## L12 Ir3Ti, pressurized to 2 GPa
HSE06 results
incompressibility: 344 GPa

## C26H30N8NiS4 [P-1]
r²SCAN+rVV10 shifted to the HSE06 gap results
n_∞: 1.89
electronic part of the relative permittivity (ε_el): 3.59
refractive index at a wavelength of 589 nm: 2.02
Δn(λ → ∞): 0.438
birefringence (λ = 589 nm): 0.532
E_onset (direct absorption, α = 1/μm): 2.56 eV